{"formula": "Mg2PbSe4", "sg": "I-42m", "xc": "PET-OMat-S (machine-learned potential)", "unit cell volume (14 atoms) [Å³]": 425.1, "volume per atom [Å³]": 30.36}
{"formula": "Ga4HgP4S", "sg": "R3m", "xc": "PET-MAD-S 1.6 (machine-learned potential)", "unit cell volume (hexagonal axes) [Å³]": 633.8, "number of atoms in the cell": 30, "volume per atom [Å³]": 21.13}
{"formula": "V4Ta4Sr7LiO24", "sg": "P1", "xc": "r2SCAN+U", "unit cell volume (40 atoms) [Å³]": 491.6, "volume per atom [Å³]": 12.29}
{"formula": "intermetallic Cr5FeIr6", "sg": "Immm", "xc": "DFT-r2SCAN", "unit cell volume [Å³]": 323.8, "number of atoms in the cell": 24, "volume per atom [Å³]": 13.49}
{"formula": "dibarium titanate", "sg": "I4/mmm", "xc": "DFT-r2SCAN", "unit cell volume (14 atoms) [Å³]": 214.3}
{"formula": "intermetallic TaRh2Zn", "sg": "I4/mmm", "xc": "DFT-r2SCAN", "unit cell volume (8 atoms) [Å³]": 116.1}
{"formula": "MoMg7Li8Rb8O16", "sg": "P1", "xc": "DFT-r2SCAN", "unit cell volume [Å³]": 589.6, "number of atoms in the cell": 40}
{"formula": "rock-salt cadmium monoxide", "xc": "DFT-PBEsol", "unit cell volume (8 atoms) [Å³]": 104.3}
{"formula": "Cd2SSe", "sg": "R3m", "xc": "MACE-MPA-0 (machine-learned potential)", "unit cell volume (hexagonal axes) [Å³]": 338.5, "number of atoms in the cell": 12}
{"formula": "Au4In3Sb3 (gold indium antimonide)", "sg": "P3m1", "xc": "DFT-PBEsol", "unit cell volume [Å³]": 236.5, "number of atoms in the cell": 10}
{"formula": "GePb6C6Sn", "sg": "R3m", "xc": "optB88-vdW", "unit cell volume (hexagonal axes, 42 atoms) [Å³]": 905.1}
{"formula": "Li2CuAs (lithium copper arsenide)", "sg": "P6_3/mmc", "xc": "DFT-PBE", "unit cell volume [Å³]": 120.9, "number of atoms in the cell": 8}
{"formula": "intermetallic Au2AgAl", "sg": "R-3m", "xc": "DFT (LDA)", "unit cell volume (hexagonal axes, Z = 3) [Å³]": 194.9}
{"formula": "hexagonal tripotassium bismuthide", "sg": "P6_3/mmc", "xc": "DFT-PBEsol", "unit cell volume [Å³]": 353.0, "number of formula units Z": 2}
{"formula": "BaEu2NiO5 (barium europium nickel oxide)", "sg": "Immm", "xc": "r2SCAN+U", "unit cell volume (18 atoms) [Å³]": 255.6, "volume per atom [Å³]": 14.20}
{"formula": "Zr2AlRu3", "sg": "P-3m1", "xc": "DFT-PBEsol", "unit cell volume [Å³]": 94.05, "number of formula units Z": 1}
{"formula": "Zr3SiSe", "sg": "Cmcm", "xc": "DFT-r2SCAN", "unit cell volume [Å³]": 416.0, "number of atoms in the cell": 20}
{"formula": "Ca2O2BrCl", "sg": "C2/m", "xc": "MACE-MPA-0+D3(BJ) (machine-learned potential)", "unit cell volume (24 atoms) [Å³]": 494.4}
{"formula": "Cu3CdSi4O12", "sg": "Im-3", "xc": "r2SCAN+U", "unit cell volume (40 atoms) [Å³]": 334.8}
{"formula": "Ag3Cs2I2Br3", "sg": "C2/m", "xc": "DFT-PBEsol", "remark": "doubtful: it relaxed to a cell whose proportions differ from the given one's by over 8%", "unit cell volume (Z = 2) [Å³]": 679.0, "volume per atom [Å³]": 33.95}
{"formula": "AgInCr2Te4 (silver indium chromium telluride)", "sg": "I-42m", "xc": "r2SCAN+rVV10", "unit cell volume [Å³]": 505.3, "number of atoms in the cell": 16, "volume per atom [Å³]": 31.58}
{"formula": "rock-salt EuSe", "sg": "Fm-3m", "xc": "r2SCAN+D4", "unit cell volume (8 atoms) [Å³]": 226.8}
{"formula": "MoSiC2", "sg": "R3m", "xc": "PET-MAD-S 1.6 (machine-learned potential)", "unit cell volume (hexagonal axes, Z = 3) [Å³]": 138.1}
{"formula": "HfRh4In2Si", "sg": "P4/mmm", "xc": "DFT-r2SCAN", "unit cell volume [Å³]": 125.1, "number of atoms in the cell": 8}
{"formula": "intermetallic TaNb3Au2", "sg": "Imma", "xc": "DFT-r2SCAN", "unit cell volume [Å³]": 426.3, "number of formula units Z": 4}
{"formula": "Sr2PtH4 (strontium platinum hydride)", "sg": "I4/mmm", "xc": "DFT-HSE06", "unit cell volume (Z = 2) [Å³]": 207.0}
{"formula": "chromous orthosilicate", "sg": "Fddd", "xc": "r2SCANh", "unit cell volume (Z = 8) [Å³]": 610.4, "volume per atom [Å³]": 10.90}
{"formula": "cristobalite-like boron orthophosphate", "xc": "PBE0", "unit cell volume [Å³]": 128.4, "number of atoms in the cell": 12}
{"formula": "K2Zn5As4 (potassium zinc arsenide)", "sg": "Cmcm", "xc": "r2SCAN+rVV10", "unit cell volume (Z = 4) [Å³]": 928.8}
{"formula": "Ge3Se7", "sg": "C2", "xc": "r2SCAN+rVV10", "unit cell volume [Å³]": 2229, "number of formula units Z": 8}
{"formula": "BaMnGaF7", "sg": "C2/c", "xc": "r2SCAN+U", "unit cell volume [Å³]": 1067, "number of atoms in the cell": 80, "volume per atom [Å³]": 13.34}
{"formula": "Nb2SiS", "sg": "Imm2", "xc": "DFT-PBEsol", "unit cell volume [Å³]": 126.3, "number of atoms in the cell": 8}